DFT results

DFT (r2SCAN) predicts that rhombohedral KZrS2 (No. 166) has a V_zz(K) of -2.90 ×10²¹ V/m², an EFG asymmetry (K) of 0.00, a magnitude of C_Q(K) of 4.23 MHz, a highest NQR transition frequency for K of 2.11 MHz, a V_zz(Zr) of -1.84 ×10²¹ V/m² and an EFG asymmetry (Zr) of 0.00. DFT (r2SCAN) predicts that RbUO3F (P21/m) has a V_zz(F) of -3.49 ×10²¹ V/m² and an EFG asymmetry (F) of 0.91. r²SCAN+rVV10 predicts that Cs3RbK2H6 (C2/m) has a V_zz(Rb) of 2.85 ×10²¹ V/m², an EFG asymmetry (Rb) of 0.43, a magnitude of C_Q(Rb) of 9.21 MHz, a highest NQR transition frequency for Rb of 4.75 MHz, a V_zz(K) of 0.92 ×10²¹ V/m² and an EFG asymmetry (K) of 0.10. DFT (r2SCAN) predicts that triclinic NbNi7Pt4 (No. 2) has a V_zz(Nb) of 5.54 ×10²¹ V/m², an EFG asymmetry (Nb) of 0.95, a magnitude of C_Q(Nb) of 42.9 MHz and a highest NQR transition frequency for Nb of 6.60 MHz. DFT (r2SCAN) gives monoclinic CuRh(SO4)2 (No. 12) a V_zz(Cu) of 3.96 ×10²¹ V/m², an EFG asymmetry (Cu) of 0.49, a magnitude of C_Q(Cu) of 21.1 MHz, a highest NQR transition frequency for Cu of 11.0 MHz, a V_zz(Rh) of 4.00 ×10²¹ V/m² and an EFG asymmetry (Rh) of 0.39. r²SCAN+rVV10 gives Tl2SnClF5 (I4mm) a V_zz(Tl) of -7.36 ×10²¹ V/m², an EFG asymmetry (Tl) of 0.07, a V_zz(Sn) of -0.87 ×10²¹ V/m², an EFG asymmetry (Sn) of 0.00, a V_zz(Cl) of 13.4 ×10²¹ V/m² and an EFG asymmetry (Cl) of 0.00. r²SCAN+rVV10 gives trigonal LiBiMgBr6 (No. 163) a V_zz(Br) of -21.4 ×10²¹ V/m², an EFG asymmetry (Br) of 0.74, a magnitude of C_Q(Br) of 160 MHz and a highest NQR transition frequency for Br of 86.8 MHz. DFT (r2SCAN) gives Ba2CuAu6Sn (C2/m) a V_zz(Ba) of 2.04 ×10²¹ V/m², an EFG asymmetry (Ba) of 0.29, a magnitude of C_Q(Ba) of 11.6 MHz, a highest NQR transition frequency for Ba of 5.90 MHz, a V_zz(Cu) of -3.44 ×10²¹ V/m² and an EFG asymmetry (Cu) of 0.22. DFT (r2SCAN) gives hexagonal Ag6ZnAl (No. 187) a V_zz(Zn) of -1.02 ×10²¹ V/m², an EFG asymmetry (Zn) of 0.00, a magnitude of C_Q(Zn) of 3.00 MHz, a highest NQR transition frequency for Zn of 0.901 MHz, a V_zz(Al) of -0.10 ×10²¹ V/m² and an EFG asymmetry (Al) of 0.00. DFT (r2SCAN) predicts that orthorhombic SrMgCu (No. 71) has a V_zz(Sr) of 1.27 ×10²¹ V/m², an EFG asymmetry (Sr) of 0.32, a magnitude of C_Q(Sr) of 9.39 MHz, a highest NQR transition frequency for Sr of 1.55 MHz, a V_zz(Mg) of 0.66 ×10²¹ V/m² and an EFG asymmetry (Mg) of 0.18. DFT (r2SCAN) gives monoclinic Fe7Co (No. 10) a V_zz(Co) of 2.27 ×10²¹ V/m², an EFG asymmetry (Co) of 0.32, a magnitude of C_Q(Co) of 23.1 MHz and a highest NQR transition frequency for Co of 4.89 MHz. r²SCAN+rVV10 gives monoclinic CsTlAgCl3 (No. 11) a V_zz(Cs) of -2.68 ×10²¹ V/m², an EFG asymmetry (Cs) of 0.18, a magnitude of C_Q(Cs) of 0.222 MHz, a highest NQR transition frequency for Cs of 0.048 MHz, a V_zz(Tl) of -4.77 ×10²¹ V/m² and an EFG asymmetry (Tl) of 0.12.